First-principles data

Q: What does r²SCAN+rVV10 give for ZrSn2Cl8 (C2/m)?
A: The CBM effective mass is 1.20 m₀.

Task: estimate the r2SCAN result for Ni8BAs2 (C2/m).
Answer: absorption cross section per unit volume of a small sphere in water from 400 to 700 nm 18 μm²/μm³ and absorption cross section per unit volume of a small sphere in water from 700 to 1350 nm 5.3 μm²/μm³